First-principles data

Compound, Space group, System, Functional, Result
orthorhombic SnAg3, -, "+1.5% uniaxial strain along [010], other dimensions held", DFT (PBEsol), lowest optical phonon frequency at Γ (imaginary shown as negative) 64.44 1/cm
rhombohedral VSr3PO8, "R3m, No. 160", at 5 GPa, DFT (r2SCAN), lowest optical phonon frequency at Γ (imaginary shown as negative) -38.84 1/cm
cubic AlCuAuZr, "F-43m, No. 216", -, EAM (force field), lowest optical phonon frequency at Γ (imaginary shown as negative) 115.9 1/cm
SrZn2In, F-43m, on the lattice of SrMg2In, hybrid DFT (HSE06), lowest optical phonon frequency at Γ (imaginary shown as negative) 38.99 1/cm
cubic GaNbO4 (gallium niobate), "F-43m, No. 216", +1.5% uniaxial strain along [110], DFT (PBEsol), "lowest optical phonon frequency at Γ (imaginary shown as negative) 25.98 1/cm; orientationally averaged electronic relative permittivity εr,∞ 2.462; long-wavelength refractive index n∞ averaged over polarisation directions 1.569"
ZrVW4, F-43m, -, PET-OMAD-S (machine-learned potential), lowest optical phonon frequency at Γ (imaginary shown as negative) 130.2 1/cm
rhombohedral ordered Hg0.6Zn0.4S, "R3m, No. 160", -, MACE-MPA-0+D3(BJ) (machine-learned potential), lowest optical phonon frequency at Γ (imaginary shown as negative) 16.87 1/cm
tetragonal Ti2Ba3O6, "I4/mmm, No. 139", -, MACE-MPA-0 (machine-learned potential), lowest optical phonon frequency at Γ (imaginary shown as negative) 60.56 1/cm